First-principles data

Q: What does DFT (r2SCAN) give for barite (BaSO4)?
A: The unit cell volume is 348.5 Å³, the number of formula units Z is 4 and the volume per atom is 14.52 Å³.

Q: What does DFT (r2SCAN) give for tetragonal KFeZnAs2 [I-4m2]?
A: The unit cell volume (10 atoms) is 226.4 Å³.

Q: What does r2SCAN+rVV10 give for tetragonal HgBeTe2 [I-42d]?
A: The unit cell volume is 443.2 Å³ and the number of formula units Z is 4.

Q: What does r2SCAN+U give for monoclinic Ag3CuF7 [Cc]?
A: The unit cell volume (44 atoms) is 603.7 Å³ and the volume per atom is 13.72 Å³.